DFT results

According to SevenNet-l3i5 (machine-learned potential), NaMn2InS4 [I-42m] has a unit-cell volume of 390.3 Å³, a number of formula units Z of 2 and a volume per atom of 24.39 Å³. According to r²SCAN, BaIn2Ga [Amm2, #38] has a unit-cell volume of 458.9 Å³ and a number of atoms in the cell of 16. At the GGA-PBEsol level, ThCr2Si2-type TbFe2Ge2 shows a unit-cell volume (Z = 2) of 154.1 Å³ and a volume per atom of 15.41 Å³. At the r²SCAN level, La16Au24Al7At [Cm] shows a unit-cell volume (96 atoms) of 2352 Å³ and a volume per atom of 24.50 Å³. At the r²SCAN level, Hf3Ir2In3 [P-62m, #189] shows a unit-cell volume of 157.6 Å³ and a number of atoms in the cell of 8. At the PET-OMat-S (machine-learned potential) level, Hg8SeTe7 [P3m1, #156] shows a unit-cell volume of 579.1 Å³ and a number of formula units Z of 1. According to r²SCAN+rVV10, Sr2BiNbO6 [C2/m, #12] has a unit-cell volume (20 atoms) of 292.7 Å³. At the HSE level, Cu2ZnGeO4 [P2/c, #13] shows a unit-cell volume of 178.2 Å³ and a number of atoms in the cell of 16. At the r²SCAN level, V5Al4 [I4/mmm] shows a unit-cell volume of 253.8 Å³ and a number of atoms in the cell of 18. According to r²SCAN, Cu6Zn6Al [Fmm2, #42] has a unit-cell volume (Z = 8) of 1325 Å³ and a volume per atom of 12.74 Å³. At the LDA level, Cs2PbSnI6 [P4/m] shows a unit-cell volume of 440.8 Å³, a number of atoms in the cell of 10 and a volume per atom of 44.08 Å³. According to MACE-MPA-0 (machine-learned potential), LiNbO3-type InFeO3 [R3c, #161] (remark: not the ground state) has a unit-cell volume (hexagonal axes, Z = 6) of 355.7 Å³. At the r²SCAN-L level, NaSmP2S6 [P21/c, #14] shows a unit-cell volume of 884.4 Å³, a number of atoms in the cell of 40 and a volume per atom of 22.11 Å³. At the BLYP level, MgCdHg3S5 [R3m, #160] shows a unit-cell volume (hexagonal axes) of 840.4 Å³ and a number of formula units Z of 3. According to PET-OMat-S+D3(BJ) (machine-learned potential), MgZnTe2 [Pmn21, #31] has a unit-cell volume of 244.7 Å³, a number of formula units Z of 2 and a volume per atom of 30.58 Å³. According to PET-OMAD-S+D3(BJ) (machine-learned potential), In3Se2S [Cm, #8] has a unit-cell volume (24 atoms) of 633.1 Å³.